DFT results

Calculations on TlGaBr4 (P21/c) with r²SCAN+rVV10 yield an electron density of states mass of 2.1 m_e, an effective density of conduction states at 300 K of 7.7e+19 per cm³, a distance to the next conduction band of 0.03 eV, a hole mass of 3.9 m_e, a hole density of states mass of 3.7 m_e and an effective density of valence states at 300 K of 1.8e+20 per cm³.
Calculations on RaThN2 (P63/mmc) with HSE yield a calculated band gap of 1.23 eV.